Simulation summary

a learned potential, harmonic, at constant volume, on a structure that the potential relaxed and DFT didn't predicts that hexagonal Ge2Hf3Rh3Si in #189 has a harmonic heat capacity at 298 K by a learned potential of 209.7 J/(mol K).
PBEsol predicts that rhombohedral NaSbTe2 in #166 has a lowest optical phonon at the zone centre (negative if imaginary) of 83.16 cm⁻¹, a mean linear thermal expansion coefficient at 300 K of 21.38 10⁻⁶/K, a mean Grüneisen parameter at 300 K of 1.491, a heat capacity at constant pressure at 300 K of 100.64 J/(mol K) and an entropy at 298.15 K of 186.08 J/(mol K).
PBEsol, quasi-harmonic to first order, at constant pressure, with the electrons' part, if any gives tetragonal H4TaTi in #141 a heat capacity at constant pressure at 300 K by PBEsol of 57.6 J/(mol K).
PBEsol, harmonic predicts that elpasolite Cs2LiYCl6 in Fm-3m has a top of the phonon spectrum by PBEsol of 300 cm⁻¹, a most imaginary phonon (negative, or 0 if there is none) by PBEsol of 0 cm⁻¹, a lowest optical phonon at Γ (negative if imaginary) by PBEsol of 43 cm⁻¹, a harmonic heat capacity at 298 K by PBEsol of 239 J/(mol K) and a frequency of the octahedra's tilt by PBEsol (negative if imaginary) of 43 cm⁻¹.